| Compound | Symmetry | Method | Remark | Result |
|---|---|---|---|---|
| tetragonal AgCl2Li | I-42d, No. 122 | r2SCAN | - | cell volume 371.5 Å³; number of atoms in the cell 16; volume per atom 23.22 Å³ |
| trigonal MoTa3W2 | P3m1, No. 156 | MS0 | - | cell volume 98.37 Å³; number of formula units Z 1; volume per atom 16.40 Å³ |
| rhombohedral GeOV2 | R3m, No. 160 | HSE06 | doubtful: the cell isn't fully relaxed | cell volume (hexagonal axes, 12 atoms) 133.9 Å³; volume per atom 11.15 Å³ |
| monoclinic La2NNiPt | P21/m, No. 11 | r2SCAN | - | cell volume 201.5 Å³; number of formula units Z 2 |
| rhombohedral Al4SSe3 | R3m, No. 160 | PBEsol+D3 | - | cell volume (hexagonal axes, 24 atoms) 569.5 Å³; volume per atom 23.73 Å³ |
| orthorhombic RuTi2 | Cmcm, No. 63 | PET-OMAD-S (machine-learned potential) | - | cell volume 177.3 Å³; number of formula units Z 4; volume per atom 14.77 Å³ |
| hexagonal AlMg14Zr | P-6m2, No. 187 | r2SCAN | - | cell volume 352.3 Å³; number of atoms in the cell 16 |
| monoclinic Be2P3SbSn2 | C2, No. 5 | r2SCAN+SOC | - | cell volume 347.4 Å³; number of formula units Z 2 |